With r2SCAN+rVV10, we obtain for C7H16AgN3O4 (P-1) an Ag 4d orbital occupancy per atom of 9.8, a centroid of the occupied Ag 4d PDOS (E_VBM = 0) of -2.02 eV, a C 2p orbital occupancy per atom of 2.9, a centroid of the occupied C 2p PDOS (E_VBM = 0) of -4.87 eV, an O 2p orbital occupancy per atom of 4.5 and a centroid of the occupied O 2p PDOS (E_VBM = 0) of -3.17 eV.
With r²SCAN, we obtain for RhAgSe2 (P6_3/mmc) an Ag 4d orbital occupancy per atom of 9.8, a centroid of the occupied Ag 4d PDOS (E_VBM = 0) of -3.94 eV, a Rh 4d orbital occupancy per atom of 8.0, a centroid of the occupied Rh 4d PDOS (E_VBM = 0) of -2.45 eV, a Se 4p orbital occupancy per atom of 4.4 and a centroid of the occupied Se 4p PDOS (E_VBM = 0) of -3.41 eV.
Calculations on SnIn2PtBa (I4mm) with r²SCAN yield a Ba 5p orbital occupancy per atom of 6.0, an occupied Ba 5p band center relative to the Fermi level of -13.70 eV, a Pt 5d orbital occupancy per atom of 9.1, an occupied Pt 5d band center relative to the Fermi level of -3.11 eV, an In 5s orbital occupancy per atom of 1.3 and an occupied In 5s band center relative to the Fermi level of -5.41 eV.
Calculations on C15H15N5O2 (P-1) with r2SCAN+rVV10 yield a N 2p orbital occupancy per atom of 3.4 and a centroid of the occupied N 2p PDOS (E_VBM = 0) of -5.11 eV.
Calculations on Rb3VO8C (Cm) with r²SCAN yield a Rb 4p orbital occupancy per atom of 6.0, a centroid of the occupied Rb 4p PDOS (E_VBM = 0) of -9.62 eV, a V 3d orbital occupancy per atom of 2.9, a centroid of the occupied V 3d PDOS (E_VBM = 0) of -3.53 eV, a C 2p orbital occupancy per atom of 1.4 and a centroid of the occupied C 2p PDOS (E_VBM = 0) of -6.30 eV.
Calculations on LiAlBr4 (lithium aluminum tetrabromide) (I-4) with r2SCAN+rVV10 yield an Al 3p orbital occupancy per atom of 1.6, a Br 4p orbital occupancy per atom of 5.4 and a centroid of the occupied Br 4p PDOS (E_VBM = 0) of -1.27 eV.
With r²SCAN, we obtain for Zn2Rh4NiGe (P4/mmm) a Ni 3d orbital occupancy per atom of 8.6, an occupied Ni 3d band center relative to the Fermi level of -2.50 eV, a Rh 4d orbital occupancy per atom of 8.6, an occupied Rh 4d band center relative to the Fermi level of -2.70 eV, a Zn 3d orbital occupancy per atom of 10 and an occupied Zn 3d band center relative to the Fermi level of -7.29 eV.
With r²SCAN, we obtain for Mo2Nb4C3As3 (C2/c) a Nb 4d orbital occupancy per atom of 4.1, an occupied Nb 4d band center relative to the Fermi level of -3.85 eV, a Mo 4d orbital occupancy per atom of 5.1, an occupied Mo 4d band center relative to the Fermi level of -3.65 eV, a C 2p orbital occupancy per atom of 3.2 and an occupied C 2p band center relative to the Fermi level of -5.00 eV.
Calculations on C11H15BF2 (P-1) with r2SCAN+rVV10 yield a C 2p orbital occupancy per atom of 3.0, a centroid of the occupied C 2p PDOS (E_VBM = 0) of -4.74 eV, a H 1s orbital occupancy per atom of 0.7, a centroid of the occupied H 1s PDOS (E_VBM = 0) of -5.13 eV, a B 2p orbital occupancy per atom of 1.0 and a centroid of the occupied B 2p PDOS (E_VBM = 0) of -7.25 eV.
With r²SCAN, we obtain for Pt2Sr3P4 (C2/m) a Pt 5d orbital occupancy per atom of 9.1, an occupied Pt 5d band center relative to the Fermi level of -3.61 eV, a P 3p orbital occupancy per atom of 4.0 and an occupied P 3p band center relative to the Fermi level of -3.80 eV.
With r²SCAN, we obtain for SnGa2La2 (Cmcm) a Ga 4p orbital occupancy per atom of 2.2, an occupied Ga 4p band center relative to the Fermi level of -2.33 eV, a Sn 5s orbital occupancy per atom of 1.2, an occupied Sn 5s band center relative to the Fermi level of -7.40 eV, a Sn 5p orbital occupancy per atom of 2.8 and an occupied Sn 5p band center relative to the Fermi level of -2.10 eV.
Calculations on Zr3YN4 (Pm-3m) with r²SCAN yield an Y 4d orbital occupancy per atom of 1.7, an occupied Y 4d band center relative to the Fermi level of -4.42 eV, a Zr 4d orbital occupancy per atom of 2.4, an occupied Zr 4d band center relative to the Fermi level of -4.11 eV, a N 2p orbital occupancy per atom of 4.1 and an occupied N 2p band center relative to the Fermi level of -4.87 eV.